First-principles data

crystal	space group	method	remark	result
Na3As-type lithium phosphide	-	DFT-r2SCAN	-	magnetic moment per formula unit 0.00 μB
MnBr2	Pn-3m	r²SCAN+U+rVV10	-	total magnetic moment 0.00 μB per formula unit
BeMn6Nb6Si5	P-62m	DFT-r2SCAN	-	total magnetic moment per formula unit 0.00 μB
AsBrCdHg	Pmma	r²SCAN+rVV10	-	total magnetic moment per formula unit 0.00 μB
Al4KN3O2	P-4m2	r²SCAN+rVV10	-	magnetic moment 0.00 μB per formula unit
LaMn5O13Sr4	P2/m	r²SCAN+U	-	net moment per formula unit 0.00 μB
B6Fe10Mn12V	F-43m	DFT-PBE	another spin order may be lower	total magnetic moment per formula unit 23.52 μB
AlSc2Te	Cmcm	DFT-r2SCAN	-	total magnetic moment per formula unit 0.00 μB
BaGe2Mn2	I4/mmm	DFT-r2SCAN	-	magnetic moment 0.00 μB per formula unit
NiSi4Tc3Y2	P-4m2	r²SCAN+rVV10	-	total magnetic moment 0.00 μB per formula unit
Mg2S4SeZn3	I-4m2	DFT-r2SCAN	-	total spin moment per formula unit 0.00 μB
Ce2InO2	I4/mmm	r²SCAN+rVV10	-	net magnetic moment 0.00 μB per formula unit
huntite-type B4Fe3LaO12	-	revTPSS	not the ground state	magnetic moment per formula unit 15.0 μB
FeNaO6Pb2	R3	r²SCAN+rVV10	another spin order may be lower	magnetic moment per formula unit 2.95 μB
BaLaCoO4	Aea2	DFT-r2SCAN	-	total spin moment per formula unit 0.00 μB
As3Ge4Ir	P1	r²SCAN+rVV10	-	magnetic moment 0.00 μB per formula unit